Computed values

According to r2SCAN, monoclinic Fe6BP (C2) has a d_NN(Fe–B) of 2.14 Å and a d_NN(Fe–P) of 2.26 Å. At the r2SCAN level, monoclinic Cu3IrNi4 (P2/c) shows a d_NN(Ni–Cu) of 2.47 Å and a d_NN(Ni–Ir) of 2.50 Å. According to r²SCAN+U, monoclinic Ti2CuO5 (C2/c) has a d_NN(Ti–O) of 1.80 Å and a d_NN(Cu–O) of 1.99 Å. According to r²SCAN+rVV10, monoclinic ThPbLi2Te4 (P2/m) has a d_NN(Li–Te) of 3.02 Å, a d_NN(Th–Te) of 3.10 Å and a d_NN(Pb–Te) of 3.20 Å. At the r2SCAN level, orthorhombic ScTl2IO8 (Cmmm) shows a d_NN(I–O) of 1.88 Å, a d_NN(Sc–O) of 2.00 Å and a d_NN(Tl–O) of 2.15 Å. According to r2SCAN, fcc Tm has a nearest-neighbour Tm–Tm distance of 3.49 Å. At the r2SCAN level, Rb2PbF6 (P-3m1) shows a d_NN(Pb–F) of 2.08 Å and a d_NN(Rb–F) of 2.90 Å. According to r²SCAN+rVV10, tetragonal ordered Cs0.5Rb0.5InCl4 (I-4) has a d_NN(In–Cl) of 2.38 Å, a d_NN(Rb–Cl) of 3.34 Å and a d_NN(Cs–Cl) of 3.43 Å. According to r2SCAN, orthorhombic NpCa2S4 (Pbam) has a d_NN(Np–S) of 2.66 Å and a d_NN(Ca–S) of 2.85 Å. At the r2SCAN level, Mg3MnPd6 (P21/m) shows a d_NN(Mn–Pd) of 2.59 Å, a d_NN(Mg–Pd) of 2.61 Å and a nearest-neighbour Pd–Pd distance of 2.73 Å. At the r2SCAN level, monoclinic Zn4RhNi (C2/m) shows a d_NN(Ni–Zn) of 2.56 Å and a d_NN(Rh–Zn) of 2.60 Å. According to r²SCAN+rVV10, Ba8RhAu2 (C2/m) has a d_NN(Ba–Rh) of 2.98 Å and a d_NN(Ba–Au) of 3.22 Å.